Computed values

Within PET-OMAD-S (machine-learned potential), ordered AlP₀.₄As₀.₄Sb₀.₂ (Imm2) (at 4 GPa) is found to have an average lattice thermal conductivity at room temperature of 19.89 W m⁻¹ K⁻¹ and an isotopically pure lattice thermal conductivity κ_pure at room temperature, averaged over x, y and z of 19.99 W m⁻¹ K⁻¹.
PdC₁₀N₂H₈I₂Cl₂ (P-1) was studied in r2SCAN+rVV10, where its energy above the convex hull equals 310 meV per atom, its cohesive energy (E_coh) equals 4.68 eV atom⁻¹, its theoretical density equals 2.90 g/cm³ and its spin-orbit-corrected formation energy per atom equals -0.060 eV atom⁻¹.
VCl₃ (P-1) was studied in r2SCAN+U+rVV10, where its maximum sphere-projected spin moment equals 1.75 μB.
Within r2SCAN+rVV10, Al3Sc(111) on TiSi2(001) (C49 structure) is found to have an interfacial work of separation of 2.31 J m-2, an adhesion work (no more than twice the surface energy of the metal) of 2.31 J m-2, a θ_c of 58 ° and an interfacial separation of 2.18 Å.
LaB₂O₄Cl (P-1) was studied in r2SCAN + SOC, where its SOC-induced valence-band spin splitting equals 0.00 meV, its linear-in-k valence-band spin-splitting parameter equals 0.00 eV Å, its conduction-band spin splitting equals 0.00 meV and its spin-splitting coefficient α_CB equals 0.00 eV Å.
ordered MgCdHf₀.₅Ti₀.₅Pd₂ (C2/m) was studied in r2SCAN, where its average volume per atom equals 17 Å³/atom.
TiV₂C₂ (R-3m) was studied in PET-OMAD-S (machine-learned potential) (remark: without LO-TO splitting), where its ω_max(Γ) equals 667 cm-1.
KSrLaWO6 (P42/nnm) was studied in HSE06, where its calculated minimum vertical gap between the valence and conduction bands equals 4.06 eV, its calculated E_g (with SOC) equals 4.04 eV, its theoretical density equals 6.01 g/cm³ and its energy above the lowest-energy combination of other phases equals 65 meV per atom.
Within HSE06, NbNi2Cu (I4/mmm) is found to have a min. optical phonon freq. at Γ (imag. as negative) of 160.8 cm-1.
Sr₂Sc₂(B₂O₅)(BO₃)₂ (P-1) was studied in r2SCAN, where its single-axis rms displacement u_rms (Sr, 0 K) equals 0.041 Å, its single-axis rms displacement u_rms (Sc, 0 K) equals 0.041 Å, its single-axis rms displacement u_rms (B, 0 K) equals 0.053 Å and its single-axis rms displacement u_rms (O, 0 K) equals 0.062 Å.
BaSnSi₃O₉ (P-6c2) was studied in r2SCAN with HSE06 band edges (remark: only lower bounds), where its p-type pinning level above the valence band edge equals 1.06 eV and its depth of the n-type pinning level below E_C equals 0.60 eV.
Within HSEsol, VFeGa (I4mm) is found to have an incompressibility of 224 GPa.
Mg₃Ga₈Al₃ (Immm) was studied in r2SCAN, where its ε_2^inter(0.5 eV) equals 139, its ε_2^inter(0.75 eV) equals 86, its ε_2^inter(1 eV) equals 63, its ε_2^inter(1.25 eV) equals 49, its ε_2^inter(1.5 eV) equals 52 and its ε_2^inter(2 eV) equals 37.
Within HISS, a (10-10) slab of Ru₅Rh (R32) (6.7 Å film) is found to have a vacuum work function of 4.5 eV.
Within r2SCAN, FrK₂PtO₂ (Pnnm) is found to have a local magnetic moment on Pt of 0.40 μB and a local magnetic moment on O of 0.21 μB.
Y₃NiGe₃ (C2/m) was studied in r2SCAN, where its absorption cross section per particle volume (C_abs/V) for a small sphere immersed in water, 400 to 700 nm equals 14 μm²/μm³ and its absorption cross section per particle volume (C_abs/V) for a small sphere immersed in water, 700 to 1350 nm equals 7.2 μm²/μm³.
beta-LaYbS₃ was studied in HSE06, where its max abs(m) in Yb atomic spheres equals 0.97 μB.
NiCrO₄ (Cmcm) was studied in harmonic phonons (r2SCAN, with PBEsol+U's Born charges), where its zero-point vibrational energy (ZPVE) from the r2SCAN meta-GGA equals 77.8 meV per atom, its phonon cutoff frequency from r2SCAN equals 1006 cm-1, its lowest r2SCAN phonon frequency at zone-boundary points q = G/2 (negative if imaginary) equals 99 cm-1, its high-to-low edge ratio of the lowest-lying vibrational band gap at the r2SCAN level (1 if no gap opens) equals 1.63 and its volumetric heat capacity at 298 K in the harmonic approximation (r2SCAN) equals 2.618 MJ/(m³·K).
Within r2SCAN with HSE06 band edges, Ba vacancy in Ba2ZnN2 (I4/mmm) (in the growth that favours it most) (remark: further charges may be stable) is found to have a defect formation energy at the valence band maximum (q = +2) of 2.27 eV, a defect formation energy at the valence band maximum (q = +1) of 3.34 eV, a defect formation energy at the valence band maximum (q = 0) of 3.98 eV and a defect formation energy at the valence band maximum (q = -2) of 4.81 eV.
Mg3ZnO4 (Pmmm) (at 12 GPa) was studied in r2SCAN+rVV10, where its average volume per atom equals 9 Å³/atom.
Y₂HfIr₃ (P4/mmm) was studied in r2SCAN, where its length of lattice vector a equals 3.257 Å, its length of lattice vector c equals 10.79 Å, its theoretical density equals 13.54 g/cm³ and its ⟨d_NN⟩ equals 2.858 Å.
Within r2SCAN, V₃RhIr₂ (P4/mmm) is found to have a saturation magnetisation μ_0M_s of 0.26 T and a degree of spin polarisation at the Fermi energy of -1 %.
Mg_Hf-Al_Hf in ordered Hf₀.₅Zr₀.₅O₂ (Pc) (an ordered alloy) was studied in PBE0 (remark: the host may rearrange around Al_Hf–Mg_Hf(0); the host may rearrange around Al_Hf–Mg_Hf(-1)), where its transition level ε(0/−) measured from the VBM equals 1.46 eV.
Within r2SCAN+rVV10, C₄H₄CuN₃O₃ (Pnma) is found to have a modulus of rigidity of 12.8 GPa, a tensile modulus of 32.7 GPa, a transverse contraction ratio of 0.28, a theoretical density of 2.27 g/cm³, a bulk modulus of 16.0 GPa and an elastic anisotropy (universal index) of 8.9.
Within r2SCAN+rVV10 with HSE06 band edges, a v_S center in WSeS (P-3m1) (site 2d at 1/3 2/3 0.94) is found to have an emission linewidth at room temperature for hole capture by the -1 charge state of 0.17 eV.
Sc₅Ir₄Ag (P4/mmm) was studied in r2SCAN, where its average atomic basin volume of scandium from Bader analysis equals 10.0 Å3, its average atomic basin volume of iridium from Bader analysis equals 24.4 Å3 and its average atomic basin volume of silver from Bader analysis equals 25.1 Å3.
Cs₈AuTl₃In₅Ga₃ (R-3) was studied in r2SCAN+rVV10, where its net spin moment equals 0.0 Bohr magnetons per atom.
Within r2SCAN, La₂AgP₂O (C2/m) is found to have a calculated band gap of 0.3 eV.
Within r2SCAN, La₃RhC₄ (C2/m) is found to have a N(E_F) of 0.23 per eV per atom.
Within WC, ordered Cd₀.₅Hg₀.₂₅Zn₀.₂₅Te (Cm) (+3% shear strain between [001] and [010]) is found to have a harmonic mean of the directional hole effective masses of 0.093 m_0.
Within HSE06 + SOC, hole-type charge carriers in BaGe₆N₈ (Imm2) is found to have a maximum PF/τ at room temperature of 19 ×10¹⁰ W/(m K² s), a maximum PF/τ at 600 K of 31 ×10¹⁰ W/(m K² s) and a maximum PF/τ at 900 K of 36 ×10¹⁰ W/(m K² s).
Within HSE06, Au₃InO₆ (C2/m) is found to have a calculated minimum vertical gap between the valence and conduction bands of 2.69 eV.